Computed values

Y12Ni6In (Im-3) | r2SCAN | shear modulus G 29.5 GPa | Young's modulus E 76.1 GPa | Poisson ratio 0.29 | mass per unit volume 5.53 g/cm^3 | K 59.8 GPa | universal anisotropy index (5G_V/GR + KV/KR − 6) 0.05
C6H12ClCuNO5 (Cc) | r2SCAN+rVV10 | shear modulus G 10.5 GPa | Young's modulus E 27.7 GPa | Poisson ratio 0.32 | mass per unit volume 2.09 g/cm^3 | K 25.1 GPa | universal anisotropy index (5G_V/GR + KV/KR − 6) 2.6
HfH2Se (R3m) | r2SCAN | shear modulus G 76.1 GPa | Young's modulus E 187 GPa | Poisson ratio 0.23 | mass per unit volume 9.00 g/cm^3 | K 113 GPa | universal anisotropy index (5G_V/GR + KV/KR − 6) 0.42
Nb4VMo5 (P4/mmm) | r2SCAN | shear modulus G 70.6 GPa | Young's modulus E 192 GPa | Poisson ratio 0.36 | mass per unit volume 9.25 g/cm^3 | K 228 GPa | universal anisotropy index (5G_V/GR + KV/KR − 6) 1.1
Mn3Fe3Ge2B (P-62m) | r2SCAN | shear modulus G 88 GPa | Young's modulus E 222 GPa
C8H16FeN4Na2O4S2 (P2_1/c) | r2SCAN+rVV10 | shear modulus G 13.5 GPa | Young's modulus E 34.2 GPa | Poisson ratio 0.27 | mass per unit volume 1.79 g/cm^3 | K 24.1 GPa | universal anisotropy index (5G_V/GR + KV/KR − 6) 0.37
Ba2Hg6Sc3CrRu4O24 (R-3) | r2SCAN+rVV10 | shear modulus G 73 GPa | Young's modulus E 194 GPa
Mo2Si (I4/mcm) | r2SCAN | shear modulus G 129 GPa | Young's modulus E 332 GPa
Hf2ZrIrCu2Al3 (Amm2) | r2SCAN | shear modulus G 76.1 GPa | Young's modulus E 195 GPa | Poisson ratio 0.28 | mass per unit volume 9.44 g/cm^3 | K 150 GPa | universal anisotropy index (5G_V/GR + KV/KR − 6) 0.61
Al23B50 (P-1) | r2SCAN | shear modulus G 125 GPa | Young's modulus E 308 GPa
TcP3 (Pnma) | r2SCAN | shear modulus G 132 GPa | Young's modulus E 315 GPa | Poisson ratio 0.19 | mass per unit volume 5.14 g/cm^3 | K 165 GPa | universal anisotropy index (5G_V/GR + KV/KR − 6) 0.36
LiCa2Pd3 (R-3m) | r2SCAN | shear modulus G 28 GPa | Young's modulus E 74 GPa
defect chalcopyrite CdGa2Te4 | r2SCAN+rVV10 | shear modulus G 18 GPa | Young's modulus E 46 GPa
Tb3Co2Ge4 (C2/m) | r2SCAN | shear modulus G 60.2 GPa | Young's modulus E 150 GPa | Poisson ratio 0.25 | mass per unit volume 8.65 g/cm^3 | K 98.0 GPa | universal anisotropy index (5G_V/GR + KV/KR − 6) 0.53
Mn3Co20B6 (Fm-3m) | r2SCAN | shear modulus G 107 GPa | Young's modulus E 272 GPa
Pd4AuZn3 (P4/mmm) | r2SCAN | shear modulus G 51.5 GPa | Young's modulus E 140 GPa | Poisson ratio 0.36 | mass per unit volume 11.7 g/cm^3 | K 161 GPa | universal anisotropy index (5G_V/GR + KV/KR − 6) 1.2
Hf2Fe9Ge4Si2 (R-3m) | r2SCAN | shear modulus G 75 GPa | Young's modulus E 193 GPa
Cu2ZrSi (Cmcm) | r2SCAN | shear modulus G 66.9 GPa | Young's modulus E 175 GPa | Poisson ratio 0.31 | mass per unit volume 7.05 g/cm^3 | K 154 GPa | universal anisotropy index (5G_V/GR + KV/KR − 6) 1.5
Ag3SnSe4 (I-42m) | r2SCAN+rVV10 | shear modulus G 9.0 GPa | Young's modulus E 25.5 GPa | Poisson ratio 0.42 | mass per unit volume 5.89 g/cm^3 | K 55.3 GPa | universal anisotropy index (5G_V/GR + KV/KR − 6) 1.8
CaBe2N2 (I4/mcm) | r2SCAN | shear modulus G 69.8 GPa | Young's modulus E 176 GPa | Poisson ratio 0.26 | mass per unit volume 2.73 g/cm^3 | K 99.3 GPa | universal anisotropy index (5G_V/GR + KV/KR − 6) 3.5